Computed values

Formula; Space group; Functional; Mean linear thermal expansion coefficient at 300 K [10⁻⁶/K]; Mean Grüneisen parameter at 300 K; Heat capacity at constant pressure at 300 K [J/(mol K)]; Entropy at 298.15 K [J/(mol K)]
B2 RhY; Pm-3m; LDA; 9.045; 1.662; 49.42; 77.30
B1 SeY; -; PET-OMAD-S (machine-learned potential); 9.701; 1.302; 48.24; 72.60